Computed values

orthorhombic lithium metagermanate (Li$_{2}$GeO$_{3}$) [No. 36], temperature: 300, mass of: Ge, mass: 28.1 / Boltzmann equation in r2SCAN, with Ge's mass set to 28.1 / κ$_{l}$,avg (300 K, BTE, r2SCAN, mass of one element modified) 14.10 W/(m K) / lattice thermal conductivity along the most conductive direction at 300 K (BTE, r2SCAN, atomic mass of one element changed) 18.00 W/(m K) / lowest directional κ$_{L}$ at 300 K (r2SCAN, phonon BTE, mass of one element altered) 10.99 W/(m K) / ratio of κ$_{ph}$ along the most conductive direction to that along the least conductive at 300 K with one element assigned a different mass (Boltzmann transport, r²SCAN meta-GGA) 1.64 / isotopically pure average lattice thermal conductivity at 300 K (r2SCAN, BTE, one element's mass changed) 14.34 W/(m K) / average frequency-normalised phonon broadening at 300 K from Boltzmann transport in r2SCAN with a modified mass for one element 1.34 %